DFT results

Calculations on Li2Al2TeSe3 (No. 5) with hybrid DFT (HSE06) yield a unit-cell volume of 396.2 Å³ and a number of formula units Z of 2.
Calculations on RbMn4AsSe3 (No. 38) with DFT (r2SCAN) yield a unit-cell volume of 516.1 Å³ and a number of atoms in the cell of 18.
With PET-OMAD-S (machine-learned potential), we obtain for ZrSi (No. 63) a unit-cell volume of 159.4 Å³ and a number of formula units Z of 4.
With PET-OMat-S (machine-learned potential), we obtain for CdNi2Si2 (No. 139) a unit-cell volume of 146.6 Å³ and a number of formula units Z of 2.
With hybrid DFT (HSE06), we obtain for Ni5PdAgBi (No. 38) (remark: doubtful: the cell isn't fully relaxed) a unit-cell volume (Z = 2) of 227.6 Å³.
With DFT-PBEsol, we obtain for K2SrZn2SeS3 (No. 8) a unit-cell volume (Z = 2) of 454.0 Å³.
With DFT (LDA), we obtain for PbGeSi4N8 (No. 160) a unit-cell volume (hexagonal axes, 42 atoms) of 400.0 Å³ and a volume per atom of 9.524 Å³.
Calculations on Pr2PdO4 (No. 139) with DFT (r2SCAN) yield a unit-cell volume (Z = 2) of 202.9 Å³.
With CHGNet 0.3.0 (machine-learned potential), we obtain for ferrite (Fe) a unit-cell volume of 23.08 Å³ and a number of atoms in the cell of 2.
With PET-OMAD-S (machine-learned potential), we obtain for Ga5Sb3S (No. 193) a unit-cell volume of 389.4 Å³, a number of formula units Z of 2 and a volume per atom of 21.64 Å³.
With DFT (r2SCAN), we obtain for LiMgNi2H6 (No. 225) a unit-cell volume of 278.8 Å³ and a number of atoms in the cell of 40.
Calculations on Ce2Co3P2N2 (No. 63) with r2SCAN+rVV10 yield a unit-cell volume of 528.1 Å³ and a number of formula units Z of 4.
With DFT (r2SCAN), we obtain for HfCu2Be3 (No. 191) a unit-cell volume (6 atoms) of 68.82 Å³ and a volume per atom of 11.47 Å³.
With PBE+D3(BJ), we obtain for W3MoS2Te6 (No. 6) a unit-cell volume (12 atoms) of 276.3 Å³.
Calculations on TiN with DFT (r2SCAN) yield a unit-cell volume (8 atoms) of 76.22 Å³.
With DFT (r2SCAN), we obtain for Sr2Cu2ZrSe5 (C2/m) a unit-cell volume of 470.1 Å³ and a number of atoms in the cell of 20.
Calculations on Mn3Fe3Si2 (R3m) with DFT (r2SCAN) yield a unit-cell volume (hexagonal axes, 24 atoms) of 285.8 Å³.
With DFT (r2SCAN), we obtain for PdPtCu6 (Fm-3m) a unit-cell volume of 398.1 Å³ and a number of atoms in the cell of 32.
With DFT-PBEsol, we obtain for GePbCSn (No. 156) a unit-cell volume (4 atoms) of 88.01 Å³.
Calculations on PrPS4 (No. 142) with DFT (r2SCAN) yield a unit-cell volume (Z = 16) of 2371 Å³ and a volume per atom of 24.70 Å³.
With PET-OMat-S (machine-learned potential), we obtain for InGa3P4 (Pm) a unit-cell volume of 177.7 Å³ and a number of atoms in the cell of 8.
With SevenNet-l3i5 (machine-learned potential), we obtain for Ba4Zn4SiGePb2 (No. 44) a unit-cell volume of 748.0 Å³ and a number of atoms in the cell of 24.
Calculations on CoSnO3 (No. 155) with DFT-PBEsol yield a unit-cell volume (hexagonal axes) of 335.8 Å³, a number of atoms in the cell of 30 and a volume per atom of 11.19 Å³.
With DFT (r2SCAN), we obtain for PoO2 (No. 205) a unit-cell volume (Z = 4) of 170.4 Å³.
Calculations on Cs2Sr2Cl3I3 (P-4m2) with DFT-PBE (remark: doubtful) yield a unit-cell volume of 461.9 Å³ and a number of formula units Z of 1.
With DFT (r2SCAN), we obtain for zinc-blende ZnSe (F-43m) a unit-cell volume of 181.8 Å³, a number of formula units Z of 4 and a volume per atom of 22.72 Å³.
Calculations on CuAgAl2S2Se2 (No. 1) with DFT-PBEsol yield a unit-cell volume (Z = 1) of 167.0 Å³.
Calculations on Ta4VAs3P2 (No. 194) with DFT (r2SCAN) yield a unit-cell volume of 330.2 Å³, a number of formula units Z of 2 and a volume per atom of 16.51 Å³.
With DFT-PBEsol, we obtain for La3Au2Si4 (No. 12) a unit-cell volume (18 atoms) of 397.5 Å³.
With r2SCAN+rVV10, we obtain for Na3YCl6 (Fm-3m) a unit-cell volume of 1140 Å³ and a number of formula units Z of 4.
Calculations on Pr2Co15Al2 (R-3m) with DFT (r2SCAN) yield a unit-cell volume (hexagonal axes) of 757.5 Å³ and a number of formula units Z of 3.
With DFT-PBEsol, we obtain for AlInP2 (P3m1) a unit-cell volume of 253.5 Å³ and a number of atoms in the cell of 12.